DFT results

silver(I,III) oxide (Pm3̄m)
functional: r2SCAN
conventional cell volume: 79.02 Å³
number of atoms in the cell: 6
volume per atom: 13.17 Å³

V6ZnP (Pm-3)
functional: PBE
conventional cell volume (Z = 1): 103.8 Å³
volume per atom: 12.97 Å³

ZrOTe (F4̄3m)
functional: WC
conventional cell volume: 252.0 Å³
number of atoms in the cell: 12

barium nitride hydride (P3̄m1)
functional: r2SCAN
conventional cell volume: 91.93 Å³
number of atoms in the cell: 4
volume per atom: 22.98 Å³

ThI2Cl2 (C2/c)
functional: r2SCAN+rVV10
conventional cell volume (20 atoms): 666.2 Å³

In2Al2SbAs3 (Cm)
functional: PBEsol
conventional cell volume: 428.9 Å³
number of atoms in the cell: 16

Mg2SiO4 (Cmc21)
functional: SevenNet-0 (machine-learned potential)
conventional cell volume (Z = 4): 251.2 Å³

PaInBi₂ (P4/mmm)
functional: r2SCAN+rVV10
conventional cell volume: 108.4 Å³
number of atoms in the cell: 4
volume per atom: 27.10 Å³

MgTi₂CN₂ (P3̄m1)
functional: r2SCAN+rVV10
conventional cell volume: 59.22 Å³
number of atoms in the cell: 6

CoPtMn (Imm2)
functional: PET-OMat-S (machine-learned potential)
conventional cell volume (Z = 2): 71.79 Å³
volume per atom: 11.96 Å³

TaCoMo (P3m1)
functional: MACE-MPA-0 (machine-learned potential)
conventional cell volume (Z = 1): 44.45 Å³

cubic CsPbBr3 (Pm-3m)
functional: vdW-DF-cx
conventional cell volume: 207.5 Å³
number of atoms in the cell: 5